r2SCAN with spin–orbit coupling run on keutschite (Cu2AgAsS4), mobile electrons (remark: The undoped crystal's own electrons and holes change the coefficient by 10 μV/K or more up to 10¹⁸ per cm³ at 600 K and up to 10¹⁹ at 900 K, and the second set's often at heavier doping and lower temperature too. Those values hang on the gap, and on giving electrons and holes the same relaxation time. r2SCAN usually makes a gap too narrow. HSE06 gives these bands a gap of 1.21 eV) finished: maximum S²σ/τ at 300 K = 6.0 ×10¹⁰ W/(m K² s), maximum S²σ/τ at 600 K = 17 ×10¹⁰ W/(m K² s), maximum S²σ/τ at 900 K = 28 ×10¹⁰ W/(m K² s)
r2SCAN+rVV10, from the Fermi surface run on SnTlY (I41/amd) finished: average plasma frequency = 4.03 eV
r²SCAN run on TbB6 (Pm-3m) finished: wavelength of the dip in R(λ) = 600 nm, reflectance at the local minimum of the reflection spectrum = 4 %
r2SCAN+rVV10 shifted to the HSE06 gap run on BiHo2Tl3Te6 (C2/m) finished: refractive index n along [010] at λ = 589 nm = 4.38, refractive index at 589 nm at 43° to the c axis = 4.41, index of refraction at 589 nm along a principal axis tilted 25° from a = 4.86